Computed values

We ran DFT (r2SCAN) on GaIrRuCr (F-43m) and found that its formation enthalpy is -0.39 eV atom⁻¹. We ran DFT (PBEsol) on LaPdGe2 (Cmcm) and found that its formation enthalpy is -0.89 eV atom⁻¹. We ran rev-vdW-DF2 on InLuS2 (P63/mmc) (remark: doubtful: it includes the strain energy of another functional's geometry) and found that its formation enthalpy is -1.59 eV atom⁻¹. We ran r2SCAN+rVV10 on MnLiF6 (R-3) and found that its formation enthalpy is -2.50 eV atom⁻¹. We ran DFT (LDA) on RhAgCs2Cl6 (Fm-3m) and found that its formation enthalpy is -1.39 eV atom⁻¹. We ran r2SCAN+rVV10 on TlSmSe2 (R-3m) and found that its formation enthalpy is -1.60 eV atom⁻¹. When Tb2Ca2Se5 (P-3m1) is calculated with r2SCAN+rVV10, the formation enthalpy is -2.22 eV atom⁻¹. We ran r2SCAN+rVV10 on Bi2FeMoO7 (Cc) and found that its formation enthalpy is -1.69 eV atom⁻¹. We ran DFT (r2SCAN) on Sn2Sc4C (I4/mmm) and found that its formation enthalpy is -0.85 eV atom⁻¹. When PtRuMg4Ge2 (P-6m2) is calculated with DFT (r2SCAN), the formation enthalpy is -0.46 eV atom⁻¹. When Ga2Al2InP3As2 (Cm) is calculated with DFT (r2SCAN), the formation enthalpy is -0.54 eV atom⁻¹. When EuB2F8 (C2/m) is calculated with DFT (r2SCAN), the formation enthalpy is -3.42 eV atom⁻¹. When C14H12N2O3S (P-1) is calculated with r2SCAN+rVV10, the formation enthalpy is -0.17 eV atom⁻¹. When In4PtNi3Sr4 (Pm) is calculated with optPBE-vdW (remark: doubtful: it includes the strain energy of another functional's geometry), the formation enthalpy is -0.42 eV atom⁻¹. We ran DFT (r2SCAN) on InCdHgCuTe4 (I-4) and found that its formation enthalpy is -0.37 eV atom⁻¹. We ran DFT (r2SCAN) on NbZnN (Pnma) and found that its formation enthalpy is -0.46 eV atom⁻¹. When HfMoAl (Pnma) is calculated with DFT (r2SCAN), the formation enthalpy is -0.31 eV atom⁻¹. When Sn2InZn (P4/mmm) is calculated with DFT (r2SCAN), the formation enthalpy is 0.18 eV atom⁻¹. We ran PET-OMAD-S (machine-learned potential) on Zn2Hg2STe2Se (Pm) and found that its formation enthalpy is -0.32 eV atom⁻¹. When ZnGe2P2 (P-4) is calculated with r2SCAN+rVV10, the formation enthalpy is -0.22 eV atom⁻¹. When C15H17ClCuN2O2 (P-1) is calculated with r2SCAN+rVV10, the formation enthalpy is -0.18 eV atom⁻¹. We ran PET-OMAD-S (machine-learned potential) on Au3AgTa4Zr4 (I4mm) and found that its formation enthalpy is -0.28 eV atom⁻¹. When NbZr3Se8 (P-6m2) is calculated with DFT (r2SCAN) (remark: doubtful: it includes the strain energy of another functional's geometry), the formation enthalpy is -1.28 eV atom⁻¹. When GaInK2SeS3 (C2/c) is calculated with DFT (r2SCAN), the formation enthalpy is -1.18 eV atom⁻¹. When PdPt4Au4 (I4/mmm) is calculated with DFT (r2SCAN), the formation enthalpy is 0.03 eV atom⁻¹. When SbSe2S3F (P1) is calculated with r2SCAN+D3(BJ), the formation enthalpy is -0.46 eV atom⁻¹. When GaIn2P3 (I-4m2) is calculated with r2SCAN+rVV10, the formation enthalpy is -0.38 eV atom⁻¹. We ran DFT (PBEsol) on Sr2MgAu (R3m) and found that its formation enthalpy is -0.37 eV atom⁻¹. We ran DFT (r2SCAN) on PdCr2O6 (P2/m) and found that its formation enthalpy is -1.59 eV atom⁻¹. We ran PET-OMat-S (machine-learned potential) on MnK2I3Cl3 (Fmm2) and found that its formation enthalpy is -1.26 eV atom⁻¹. We ran DFT (r2SCAN) on NaAgZnGeO4 (I-4) and found that its formation enthalpy is -1.52 eV atom⁻¹. We ran DFT (r2SCAN) on Mg11GdSi12O35N (Pm) and found that its formation enthalpy is -2.77 eV atom⁻¹.